Calculations on LaSc2In3 (P4/mmm) with PBEsol yield a unit-cell volume of 144.6 Å³ and a number of formula units Z of 1. Calculations on AlCuHg$_2$Se$_4$ (I$\bar{4}$) with ωB97X yield a unit-cell volume of 410.0 Å³, a number of formula units Z of 2 and a volume per atom of 25.62 Å³. With optB88-vdW, we obtain for Ag$_2$AlPd$_2$ (I4/mmm) a unit-cell volume (10 atoms) of 158.4 Å³ and a volume per atom of 15.84 Å³. With PBE, we obtain for Cs2ScInF6 (Fm-3m) a unit-cell volume of 847.2 Å³ and a number of formula units Z of 4.